First-principles data

We ran revTPSS on Rh2GaGe [Fm-3m] and found that its volume of the unit cell is 219.7 Å³, its number of formula units Z is 4 and its volume per atom is 13.73 Å³.

We ran WC on ZrVMo [P3m1] and found that its volume of the unit cell (3 atoms) is 49.70 Å³.

When Ca2LaBiO6 [R-3] is calculated with DFT-PBEsol, the volume of the unit cell (hexagonal axes) is 457.5 Å³, the number of formula units Z is 3 and the volume per atom is 15.25 Å³.

When CaMn2Sb2 [P-3m1] is calculated with DFT-r2SCAN, the volume of the unit cell is 132.5 Å³ and the number of formula units Z is 1.

We ran DFT-r2SCAN on Ti3BeGe4Sb2 [Cmcm] and found that its volume of the unit cell is 695.6 Å³ and its number of formula units Z is 4.

When W2MoCo [R-3m] is calculated with MACE-MPA-0 (machine-learned potential), the volume of the unit cell (hexagonal axes, 12 atoms) is 179.3 Å³.

We ran DFT-r2SCAN on Eu2RhTiO6 [C2/m] and found that its volume of the unit cell is 236.0 Å³ and its number of atoms in the cell is 20.

We ran DFT-r2SCAN on Er2Re3Si3 [I4/m] and found that its volume of the unit cell (Z = 4) is 523.5 Å³.

When Li5N [Pmma] is calculated with DFT-r2SCAN, the volume of the unit cell is 1043 Å³ and the number of formula units Z is 12.

We ran mBEEF on L12 TaRh3 and found that its volume of the unit cell is 56.49 Å³ and its number of atoms in the cell is 4.

When Cs2SO4 [C2/m] is calculated with DFT-PBE, the volume of the unit cell (Z = 4) is 723.8 Å³.

When A15 Ta3Si [Pm-3n] is calculated with r2SCAN+rVV10, the volume of the unit cell is 131.4 Å³ and the number of formula units Z is 2.

When GaAuBi2 [R3m] is calculated with vdW-DF3-opt1, the volume of the unit cell (hexagonal axes) is 383.1 Å³, the number of formula units Z is 3 and the volume per atom is 31.92 Å³.

We ran HSE06+D3(BJ) on ScSnTe3 [P-31m] and found that its volume of the unit cell is 311.0 Å³ and its number of formula units Z is 2.

We ran PET-MAD-S 1.6 (machine-learned potential) on BaAl2Se4 [Cccm] and found that its volume of the unit cell is 817.8 Å³ and its number of formula units Z is 4.

We ran DFT-HSE06 on Ag4SnBi [F-43m] and found that its volume of the unit cell is 514.4 Å³ and its number of atoms in the cell is 24.